(20-1) Fr₃RaPt₂PbSb₃ surface (Pm); r²SCAN+rVV10 (remark: may be polar); surface energy: 0.38 J m⁻²
(100) NiGa₅ surface (I4/mcm), no spin; GGA-PBEsol; surface energy: 0.96 J m⁻²
(101) CaPdSn surface (Pnma), terminated by Ca over Pd, Ca and Sn; r²SCAN; surface energy: 0.76 J m⁻²
(101) YIrGa surface (Pnma), terminated by YIr over Y; r²SCAN; surface energy: 1.36 J m⁻²
(100) TiTa₂O₆ surface (P4₂/mnm), terminated by 3 O over TiTa₂; r²SCAN; surface energy: 1.05 J m⁻²
MoSi2-type Au2Al (I4/mmm), (110) surface, ending in Au2Al over Au2Al; r²SCAN; surface energy: 0.77 J m⁻²
(11-20) Au₃In₄Bi₃ surface (P3m1), 6.7 Å film; PET-MAD-S 1.6 (machine-learned potential); surface energy: 0.41 J m⁻²
(112) VFe₂AlB₄ surface (Pmmm); r²SCAN; surface energy: 2.45 J m⁻²
(411) Pd₈Te surface (I4/mmm); r²SCAN; surface energy: 1.36 J m⁻²
(310) LiTl₅O₈ surface (F-43m); r²SCAN; surface energy: 0.67 J m⁻²
(010) La₂Rh₂CuGe₃ surface (Amm2), terminated by La₂Rh₂CuGe₃ over La₂Rh₂CuGe₃; r²SCAN; surface energy: 1.34 J m⁻²
(100) Sr₃Nb₅O₁₅ surface (P4/mbm); r²SCAN; surface energy: 0.97 J m⁻²
(100) CaReSiO₅ surface (C2/c); r²SCAN; surface energy: 1.18 J m⁻²
(10-10) YbHgSn surface (P6₃mc), terminated by HgSn over 2 Yb; r²SCAN; surface energy: 0.96 J m⁻²
Sc9Mg3O2 (P-3m1), (10-10) surface, ending in half a plane of Sc over ScMgO, 2 Sc and ScMg; r²SCAN; surface energy: 1.32 J m⁻²
SbSe2 (C2/m), (010) surface; r²SCAN; surface energy: 0.19 J m⁻²